ScI3 (Cmcm) | HSE06+D3 | conventional cell volume (Z = 4) 644.0 Å³
orthorhombic La2Zn2SiGe (#20) | r²SCAN | unit cell volume (24 atoms) 545.7 Å³
rhombohedral ZrTe2 (#166) | r²SCAN+D3(BJ) | unit-cell volume (hexagonal axes, Z = 3) 287.5 Å³
monoclinic CuCrAs2S6 (#14) | r²SCAN+rVV10 | conventional cell volume (40 atoms) 830.4 Å³
Ag2RuOsO6 (Imma) | r²SCAN | unit cell volume 520.4 Å³ | number of formula units Z 4
monoclinic KNaGdScS4 (#14) | r²SCAN | volume of the unit cell (32 atoms) 739.8 Å³
KYbW2O8 (C2/c) | PBEsol | volume of the conventional unit cell 617.3 Å³ | number of formula units Z 4
orthorhombic AlZrZnSn (#47) | PET-MAD-S 1.6 (machine-learned potential) | cell volume 74.43 Å³ | number of formula units Z 1 | volume per atom 18.61 Å³